First-principles data

| Compound | Symmetry | Case | Theory | Lowest optical phonon at the zone centre (negative if imaginary) [cm⁻¹] |
|---|---|---|---|---|
| intermetallic Sr2In6Ga | P-3m1, #164 | - | MACE-MPA-0 (machine-learned potential) | 24.13 |
| intermetallic Ir5Cd | P4/mmm, #123 | in the unit cell of Pt5Cd | HSE06 hybrid DFT | 62.73 |
| Sb2Al3P5 | I-4m2, #119 | external pressure of 3 GPa | HSE06 hybrid DFT | -75.68 |
| Sn4SSe3 | R-3m | -2.4% uniaxial strain along [1-100] | PET-OMAD-S (machine-learned potential) | 26.38 |